{"compound": "Pr₄O₄(PO₄)Cl", "space_group": "Pmn2₁", "method": "r2SCAN", "electron mass (along a) [m_e]": 1.1, "electron mass (along b) [m_e]": 2.9, "electron mass (along c) [m_e]": 3.5}
{"compound": "Bi₃InTe₆", "space_group": "Cmc2₁", "method": "r²SCAN+rVV10", "electron mass (along a) [m_e]": 0.089, "electron mass (along b) [m_e]": 0.27, "electron mass (along c) [m_e]": 1.3}
{"compound": "NaFe(SO4)2", "space_group": "C2/m", "method": "r²SCAN+U", "electron mass (normal to the bc plane) [m_e]": 24}
{"compound": "C₁₂H₁₉BO₃", "space_group": "P1̄", "method": "r²SCAN+rVV10", "electron mass (at 3° from a) [m_e]": 1.7, "electron mass (at 8° from [01−1]) [m_e]": 7.8, "electron mass (at 16° from [1−1−1]) [m_e]": 35}
{"compound": "Eu2GeSe4", "space_group": "P21/m", "method": "r²SCAN+rVV10", "electron mass (at 5° from c) [m_e]": 0.49, "electron mass (along b) [m_e]": 1.2, "electron mass (at 5° from the normal to the bc plane) [m_e]": 2.8}
{"compound": "K₃Tl₃ZnF₈", "space_group": "R3̄m", "method": "r2SCAN", "electron mass (in the ab plane) [m_e]": 0.80, "electron mass (along c) [m_e]": 10}
{"compound": "Cr₄WF₁₂", "space_group": "I4/mmm", "method": "r²SCAN+U", "electron mass (in the ab plane) [m_e]": 1.2, "electron mass (along c) [m_e]": 2.3}
{"compound": "Ag₃SbTe₃", "space_group": "R3̄", "method": "r²SCAN+rVV10", "electron mass (in the ab plane) [m_e]": 0.21, "electron mass (along c) [m_e]": 0.25}
{"compound": "Cs2BaCd2S4", "space_group": "C2/m", "method": "r²SCAN+rVV10", "electron mass (along b) [m_e]": 0.27, "electron mass (at 8° from the normal to the bc plane) [m_e]": 0.33, "electron mass (at 8° from c) [m_e]": 0.41}
{"compound": "Bi₃InSe₆", "space_group": "Cmc2₁", "method": "r²SCAN+rVV10", "electron mass (along a) [m_e]": 0.18, "electron mass (along b) [m_e]": 0.38, "electron mass (along c) [m_e]": 2.9}
{"compound": "Cs2Mn3S4", "space_group": "Ibam", "method": "r²SCAN+rVV10", "electron mass (along a) [m_e]": 2.0, "electron mass (along b) [m_e]": 5.7, "electron mass (along c) [m_e]": 11}
{"compound": "Na₆MnTe₄", "space_group": "P6₃mc", "method": "r²SCAN+rVV10", "electron mass (in the ab plane) [m_e]": 0.41, "electron mass (along c) [m_e]": 0.35}
{"compound": "CaNiSi2O6", "space_group": "C2/c", "method": "r²SCAN+U", "electron mass (along b) [m_e]": 23, "electron mass (along a) [m_e]": 35}
{"compound": "KCuPaSe₃", "space_group": "Cmcm", "method": "r²SCAN+rVV10", "electron mass (along a) [m_e]": 2.9, "electron mass (along b) [m_e]": 9.5, "electron mass (along c) [m_e]": 10}
{"compound": "CsRbHfSe3", "space_group": "C2/c", "method": "r²SCAN+rVV10", "electron mass (at 16° from [10−1]) [m_e]": 1.0, "electron mass (at 11° from [101]) [m_e]": 2.4, "electron mass (along b) [m_e]": 3.1}
{"compound": "K₄Np₃PuS₈", "space_group": "R3̄m", "method": "r²SCAN+rVV10", "electron mass (in the ab plane) [m_e]": 4.0}